MgPd6Pt5 (Cmmm) by DFT (r2SCAN) -> E_form -0.20 eV atom⁻¹
AuP₂PtSr₂ (P6̄m2) by DFT (r2SCAN) -> E_form -1.15 eV atom⁻¹
O₃Ti₂ (Immm) by r2SCAN+U -> E_form -3.15 eV atom⁻¹; vs lab value: O3Ti2 (β, R-3c): formation enthalpy = -1520.9 kJ/mol (298 K)
Br₆Ca₂Pb (C2/m) by rVV10 -> E_form -1.95 eV atom⁻¹
FrUTe2 (P63/mmc) by r2SCAN+rVV10 -> E_form -1.22 eV atom⁻¹
Ba3Ga2HfO8 (P-3m1) by DFT (r2SCAN) -> E_form -2.91 eV atom⁻¹
GeHf₂ (I4/mcm) by DFT-PBEsol -> E_form -0.72 eV atom⁻¹
HMo₂O₄ (P1) by r2SCAN+U -> E_form -1.79 eV atom⁻¹
PSb₃Zr₅ (P6₃/mcm) by DFT (r2SCAN) -> E_form -1.01 eV atom⁻¹
NTc₂ (P6₃/mmc) by DFT (r2SCAN) -> E_form -0.21 eV atom⁻¹
Cu₂InNi₂Sb (Imm2), m/n superlattice, m = 1, n = 1 by WC (remark: doubtful: it includes the strain energy of another functional's geometry) -> E_form 0.03 eV atom⁻¹
AlGaNiPd (F4̄3m) by DFT (r2SCAN) -> E_form -0.58 eV atom⁻¹